1. t-zirconium(IV) oxide: r2SCANh cell volume V 67.26 Å³, number of atoms in the cell 6, volume per atom 11.21 Å³
2. ZrMo3N2 [Amm2]: mBEEF conventional cell volume 155.6 Å³, number of atoms in the cell 12
3. BiSbSTe2 [R3m]: LDA unit-cell volume (hexagonal axes) 434.6 Å³, number of atoms in the cell 15
4. InGaAlAs3 [P6_3mc]: PBEsol cell volume V (12 atoms) 293.9 Å³, volume per atom 24.49 Å³
5. ThPd [Pnma]: r2SCAN cell volume V 195.4 Å³, number of formula units Z 4, volume per atom 24.42 Å³
6. ZrAuZn2 [Fm-3m]: r2SCAN+SOC conventional cell volume (Z = 4) 262.0 Å³
7. Fe3S4 (triiron tetrasulfide) [C2/m]: r2SCAN+rVV10 unit cell volume (28 atoms) 489.4 Å³
8. MgS (magnesium monosulfide) [P6_3mc]: PET-OMat-S (machine-learned potential) volume of the unit cell (12 atoms) 277.1 Å³, volume per atom 23.10 Å³
9. RuFe3Pb4 [R3]: PBEsol conventional cell volume (hexagonal axes) 451.2 Å³, number of formula units Z 3, volume per atom 18.80 Å³
10. orthorhombic calcium zirconium trioxide [Pnma]: PBE0 conventional cell volume (Z = 4) 256.8 Å³, volume per atom 12.84 Å³
11. NaLiS2 [P6_3/mmc]: RPBE unit cell volume 168.1 Å³, number of formula units Z 2, volume per atom 21.01 Å³
12. Ca2NbVO6 [P21/c]: r2SCAN+U cell volume V 232.8 Å³, number of atoms in the cell 20
13. Hf4TaN4 [I4/m]: PET-MAD-S 1.6 (machine-learned potential) cell volume 225.2 Å³, number of formula units Z 2
14. C7H5As [Pc]: HSE06+D3 unit-cell volume 335.3 Å³, number of formula units Z 2
15. RaAg2Si2 [I4/mmm]: r2SCAN conventional cell volume 228.6 Å³, number of formula units Z 2
16. FeGa3 (iron trigallide) [P4_2/mnm]: PET-OMat-S (machine-learned potential) unit cell volume (Z = 4) 257.1 Å³